First-principles data

| crystal | space group | method | result |
|---|---|---|---|
| NiAu2AgIn2 intermetallic | R3m, no. 160 | r²SCAN | unit cell volume (hexagonal axes) 368.2 Å³; number of atoms in the cell 18 |
| thallium tin sulfide (Tl4SnS3) | P4/ncc, no. 130 | r2SCAN+rVV10 | unit cell volume 868.8 Å³; number of atoms in the cell 32 |
| tantalum dioxyfluoride | P4/mmm, no. 123 | PET-MAD-S 1.6 (machine-learned potential) | unit cell volume (4 atoms) 60.52 Å³; volume per atom 15.13 Å³ |
| yttrium monochloride | Pm-3m, no. 221 | DFT-LDA | unit cell volume (2 atoms) 37.98 Å³; volume per atom 18.99 Å³ |
| EuZnAlP2 | P21/m | GGA-PBE | unit cell volume 198.5 Å³; number of atoms in the cell 10; volume per atom 19.85 Å³ |
| lithium silver titanium sulfide (Li2Ag2TiS4) | C222, no. 21 | WC | unit cell volume 411.0 Å³; number of atoms in the cell 18 |
| FeO | Pnma | r2SCAN+U | unit cell volume (Z = 4) 93.84 Å³; volume per atom 11.73 Å³ |
| Sc3TiRh2 intermetallic | P4mm, no. 99 | PET-OMat-S (machine-learned potential) | unit cell volume 112.2 Å³; number of atoms in the cell 6 |
| TiO2 | C2221 | GGA-PBE | unit cell volume 591.4 Å³; number of formula units Z 8; volume per atom 24.64 Å³ |
| MgCdCa2O4 | P3m1 | GGA-PBE | unit cell volume 246.5 Å³; number of formula units Z 2 |
| L10 AuCu | - | EAM (force field) | unit cell volume 28.85 Å³; number of atoms in the cell 2 |
| CsLaCdSe3 | Cmcm | r2SCAN+rVV10 | unit cell volume (Z = 4) 801.6 Å³; volume per atom 33.40 Å³ |
| SnPb2CGe2 | I-4m2, no. 119 | MS-B86bl | unit cell volume 320.5 Å³; number of atoms in the cell 12; volume per atom 26.71 Å³ |
| Sr2Pd4As3 | I-4m2 | r2SCAN+D3(BJ)-ATM | unit cell volume (Z = 2) 370.1 Å³ |
| scandium hafnium titanium carbide (ScHfTiC2) | P-3m1, no. 164 | r²SCAN | unit cell volume 574.0 Å³; number of atoms in the cell 40 |
| titanium cobalt silicide (Ti3Co2Si3) | Cmcm, no. 63 | GGA-PBE | unit cell volume 437.3 Å³; number of formula units Z 4 |